First-principles data

Sc3Ni2Si3 (space group #63) by r2SCAN -> Sc-projected mean phonon frequency 209 cm⁻¹, Ni-projected mean phonon frequency 178 cm⁻¹, Si-projected mean phonon frequency 298 cm⁻¹
rhabdophane-type cerium phosphate by r2SCAN+U -> Ce-projected mean phonon frequency 136 cm⁻¹, P-projected mean phonon frequency 644 cm⁻¹, O-projected mean phonon frequency 488 cm⁻¹
BaMg5Bi4 (space group #164) by r2SCAN+rVV10 -> Ba-projected mean phonon frequency 82 cm⁻¹, Mg-projected mean phonon frequency 186 cm⁻¹, Bi-projected mean phonon frequency 70 cm⁻¹
La2Zr2O5Se2 (space group I4/mmm) by r2SCAN -> La-projected mean phonon frequency 128 cm⁻¹, Zr-projected mean phonon frequency 230 cm⁻¹, O-projected mean phonon frequency 380 cm⁻¹, Se-projected mean phonon frequency 145 cm⁻¹
GdCuO2 (space group #166) by r2SCAN -> Gd-projected mean phonon frequency 129 cm⁻¹, Cu-projected mean phonon frequency 160 cm⁻¹, O-projected mean phonon frequency 423 cm⁻¹
Cu3TeS3Cl (space group #160) by r2SCAN -> Cu-projected mean phonon frequency 103 cm⁻¹, Te-projected mean phonon frequency 114 cm⁻¹, S-projected mean phonon frequency 254 cm⁻¹, Cl-projected mean phonon frequency 167 cm⁻¹
Rb2PdC2 (space group #164) by r2SCAN -> Rb-projected mean phonon frequency 69 cm⁻¹, Pd-projected mean phonon frequency 125 cm⁻¹, C-projected mean phonon frequency 606 cm⁻¹
Sc3ZrO6 (space group P21/m) by r2SCAN -> Sc-projected mean phonon frequency 284 cm⁻¹, Zr-projected mean phonon frequency 197 cm⁻¹, O-projected mean phonon frequency 432 cm⁻¹
CaPd2P2 (space group #139) by r2SCAN -> Ca-projected mean phonon frequency 173 cm⁻¹, Pd-projected mean phonon frequency 97 cm⁻¹, P-projected mean phonon frequency 271 cm⁻¹
AgBiOF2 (space group #63) by r2SCAN -> Ag-projected mean phonon frequency 87 cm⁻¹, Bi-projected mean phonon frequency 106 cm⁻¹, O-projected mean phonon frequency 383 cm⁻¹, F-projected mean phonon frequency 219 cm⁻¹
Ag2HgGeTe2Se2 (space group #5) by r2SCAN+rVV10 -> average phonon frequency 112 cm⁻¹, Debye temperature θD from the average phonon frequency 214 K, max. phononic bandgap width 31 cm⁻¹, zero-point vibrational energy (ZPVE) 20.8 meV/atom, specific isochoric heat capacity cv at T = 298 K 0.214 J/g·K
Li2BaBe4O6 (space group P4/ncc) by r2SCAN -> Li-projected mean phonon frequency 419 cm⁻¹, Ba-projected mean phonon frequency 107 cm⁻¹, Be-projected mean phonon frequency 665 cm⁻¹, O-projected mean phonon frequency 467 cm⁻¹
L12 MnNi3 (space group Pm-3m) by r2SCAN -> Mn-projected mean phonon frequency 224 cm⁻¹, Ni-projected mean phonon frequency 209 cm⁻¹
Ag2Zn3F8 (space group #12) by r2SCAN -> Ag-projected mean phonon frequency 78 cm⁻¹, Zn-projected mean phonon frequency 185 cm⁻¹, F-projected mean phonon frequency 268 cm⁻¹
neodymium orthoantimonate (space group #14) by r2SCAN -> Nd-projected mean phonon frequency 141 cm⁻¹, Sb-projected mean phonon frequency 240 cm⁻¹, O-projected mean phonon frequency 440 cm⁻¹
YVOSe2 (space group #12) by r2SCAN -> average phonon frequency 211 cm⁻¹, Debye temperature θD from the average phonon frequency 405 K, max. phononic bandgap width 35 cm⁻¹, zero-point vibrational energy (ZPVE) 39.3 meV/atom, specific isochoric heat capacity cv at T = 298 K 0.358 J/g·K